formula  space group  system  theory  work function [eV]
RhPdO2  #166  (10-10) facet, 3.5 Å film  HSE  5.58
ScZnIn2  -  (001) film, about 7 Å thick ({0001} on the underlying hexagonal axes), with Mg for the outermost In  GGA-PBEsol  3.75
SrIrPdGaSn  P4/nmm  (001) surface, ending in Sn over 2 Pd  r²SCAN  4.33
B20 PdAl  -  (111) facet, outermost layer Pd, subsurface 3 Al  r²SCAN  4.53